First-principles data

| Formula | Symmetry | Functional | Result |
|---|---|---|---|
| tetragonal SrCu<sub>2</sub>GeS<sub>4</sub> | I-42m | HSE06+D3 | cell volume V (16 atoms) 310.9 Å³ |
| triclinic Y<sub>2</sub>TaNbO<sub>8</sub> | P1 | r2SCAN+D3(BJ)-ATM | cell volume V 141.8 Å³; number of formula units Z 1 |
| trigonal GeGaBiSe | P3m1 | BEEF-vdW | cell volume V 121.5 Å³; number of atoms in the cell 4; volume per atom 30.37 Å³ |
| monoclinic calcium selenite (CaSeO<sub>3</sub>) | P2<sub>1</sub>/m | r2SCAN+rVV10 | cell volume V (Z = 2) 135.2 Å³ |
| Fe5B2Si | I4/mcm | PBEsol | cell volume V 303.7 Å³; number of atoms in the cell 32 |
| orthorhombic TiW | Cmmm | MS-PBEl | cell volume V 63.78 Å³; number of formula units Z 2 |
| tetragonal Cu<sub>2</sub>ZnPbS<sub>4</sub> | I-42m | PET-OMAD-S (machine-learned potential) | cell volume V 322.0 Å³; number of formula units Z 2; volume per atom 20.12 Å³ |
| tetragonal Sr<sub>4</sub>HgTl<sub>3</sub> | I4/mmm | r2SCAN | cell volume V 529.4 Å³; number of formula units Z 2 |
| tetragonal Ba<sub>2</sub>CuScO<sub>3</sub>Te | P4/nmm | HSE06+D3 | cell volume V (Z = 2) 290.6 Å³ |
| rhombohedral KTl<sub>2</sub>Rh<sub>3</sub>F<sub>12</sub> | R-3m | r2SCAN | cell volume V (hexagonal axes, Z = 3) 855.9 Å³ |
| ScMoO2 | R-3m | r2SCAN | cell volume V (hexagonal axes) 151.6 Å³; number of formula units Z 3; volume per atom 12.64 Å³ |
| cubic TiCo<sub>7</sub> | Fm-3m | PBEsol | cell volume V 345.3 Å³; number of formula units Z 4 |
| FeCoPd4 | P4/mmm | PBEsol | cell volume V 80.96 Å³; number of formula units Z 1; volume per atom 13.49 Å³ |
| cubic lithium zinc phosphide (LiZnP) | F-43m | LDA | cell volume V 176.6 Å³; number of atoms in the cell 12 |
| orthorhombic BaCa<sub>3</sub>S<sub>4</sub> | Cmmm | PET-OMat-S (machine-learned potential) | cell volume V 415.4 Å³; number of formula units Z 2; volume per atom 25.96 Å³ |
| langasite-type Ba<sub>3</sub>Ga<sub>3</sub>Si<sub>2</sub>TaO<sub>14</sub> | - | SevenNet-0 (machine-learned potential) | cell volume V 339.9 Å³; number of formula units Z 1 |
| Sr2ZrTiO6 | P4mm | MACE-MPA-0+D3(BJ) (machine-learned potential) | cell volume V 134.4 Å³; number of formula units Z 1 |
| monoclinic CaGa<sub>4</sub> | C2/m | r2SCAN | cell volume V 198.3 Å³; number of atoms in the cell 10 |
| TlSn2Br5 | Pna21 | r2SCAN+rVV10 | cell volume V (32 atoms) 1020 Å³ |
| trigonal Ca<sub>2</sub>CN<sub>2</sub>F<sub>2</sub> | P-3m1 | B1WC | cell volume V (7 atoms) 97.45 Å³ |
| rhombohedral LuAuO<sub>2</sub> | R-3m | r2SCAN | cell volume V (hexagonal axes) 189.0 Å³; number of atoms in the cell 12 |
| tetragonal copper cobaltite (CuCo<sub>2</sub>O<sub>4</sub>) | I4<sub>1</sub>/amd | r2SCAN+U | cell volume V (28 atoms) 258.2 Å³; volume per atom 9.220 Å³ |
| SrInVO4 | I4mm | PET-OMat-S (machine-learned potential) | cell volume V (14 atoms) 187.4 Å³ |
| orthorhombic ZrPtSb | Pnma | r2SCAN | cell volume V 241.7 Å³; number of atoms in the cell 12 |